First-principles data

[r2SCAN+rVV10] Y2TeS2 (space group Immm), (103) surface: γ_surf = 0.63 J m-2
[r2SCAN+SOC] InO6SbSr2 (space group P2_1/c, monoclinic), p-type transport: thermopower at 600 K for a doping level of 1e+18 cm⁻³ = 770 μV/K, thermopower at 600 K for a doping level of 1e+19 cm⁻³ = 571 μV/K, thermopower at 600 K for a doping level of 1e+20 cm⁻³ = 374 μV/K, thermopower at 600 K for a doping level of 1e+21 cm⁻³ = 183 μV/K
[r2SCAN+rVV10 shifted to the HSE06 gap] BaBi2LaSe6 (space group P2_1/c, monoclinic): calculated absorption onset energy minus bandgap = 0.62 eV, direct optical absorption onset E_onset at 10 μm⁻¹ = 2.18 eV, 589 nm absorption coefficient due to k-conserving transitions = 6.4 per μm, ideal solar cell efficiency for a 0.5 μm thick absorber with direct absorption only = 14.9 %
[r2SCAN+D3(BJ)-ATM] CaIn4La (space group Imm2, orthorhombic), -2% strain applied along the [100] axis: average volume per atom = 27.3 Å3/atom
[r2SCAN with HSE06's shift] amorphous Hf22Sr11.4Al4.5O62.1 (remark: a learned potential made the glass): calculated Tauc optical gap = 5.52 eV, index of refraction at 633 nm = 1.919
[r2SCAN+rVV10 shifted to the HSE06 gap] C13H12Cl2O5 (space group P2_1, monoclinic): refractive index along the b axis at 589 nm = 1.62, refractive index n_a at 589 nm = 1.86, index of refraction at 589 nm for light polarized perpendicular to the ab-plane = 2.07
[DFT (r2SCAN)] AsTaZr (space group I4/mmm, tetragonal): ε′(633 nm) = 4.7, optical dielectric constant (imaginary part, 633 nm) = 22
[HSE06+D3] Cl4Sc4Se3Te (space group Fmm2, orthorhombic): D_calc = 3.610 g/cm³, average distance from each atom to its closest neighbor = 2.580 Å, unit-cell edge length a = 7.553 Å, cell length b = 10.95 Å, cell length c = 15.26 Å, mean interatomic distance between selenium and its 4 nearest neighbouring atoms = 2.710 Å
[MACE-MPA-0 (machine-learned potential)] Mo2Ti (space group I4/mmm, tetragonal): average volume per atom = 15.9 Å3/atom
[DFT-PBEsol] Ag2SrZn (space group R-3m, rhombohedral): bulk modulus = 46 GPa
[r2SCAN with HSE06 band edges] Nb3In on AlN(10-10) (remark: this method failed its lab check): n-SBH = 2.72 eV, p-SBH = 2.89 eV
[DFT (r2SCAN)] CuGaTi (space group Cmcm, orthorhombic): average Bader volume of Ti = 11.2 Å^3, average Bader volume of Cu = 14.1 Å^3, average Bader volume of Ga = 16.9 Å^3